formula  space group  method  result
kyawthuite (BiSbO4)  -  r2SCAN  elastic constant (C11) 275 GPa; elastic constant (C12) 67.8 GPa; elastic constant (C13) 64.0 GPa; elastic constant (C22) 193 GPa; elastic constant (C23) 71.1 GPa; elastic constant (C33) 155 GPa
monoclinic Ba3Al10GeO20  C2/m, no. 12  r2SCAN  elastic constant (C46) 4.5 GPa
orthorhombic tantalum iron nitride (Ta3FeN)  Cmcm, no. 63  r2SCAN  elastic constant (C11) 384 GPa; elastic constant (C12) 206 GPa; elastic constant (C13) 158 GPa; elastic constant (C22) 349 GPa; elastic constant (C23) 174 GPa; elastic constant (C33) 479 GPa
orthorhombic strontium bismuth vanadium oxide (Sr2BiVO6)  Cmc2_1, no. 36  r2SCAN  elastic constant (C44) 28.8 GPa; elastic constant (C55) 26.5 GPa; elastic constant (C66) 12.4 GPa
trigonal strontium titanium tantalum oxide (Sr3Ti2TaO9)  P-3m1, no. 164  r2SCAN+U  elastic constant (C11) 318 GPa; elastic constant (C12) 109 GPa; elastic constant (C13) 116 GPa; elastic constant (C33) 316 GPa; elastic constant (C44) 113 GPa; elastic constant (C14) -10.1 GPa
orthorhombic ScMo intermetallic  Imma, no. 74  r2SCAN  elastic constant (C44) 42.6 GPa; elastic constant (C55) 51.0 GPa; elastic constant (C66) 58.6 GPa
orthorhombic lanthanum indium silicide (La2InSi2)  Pbam, no. 55  r2SCAN  elastic constant (C11) 84.3 GPa; elastic constant (C12) 38.0 GPa; elastic constant (C13) 48.2 GPa; elastic constant (C22) 106 GPa; elastic constant (C23) 54.0 GPa; elastic constant (C33) 116 GPa
Ag2GeS3  Cmc21  r2SCAN  elastic constant (C44) 12.3 GPa; elastic constant (C55) 14.2 GPa; elastic constant (C66) 13.7 GPa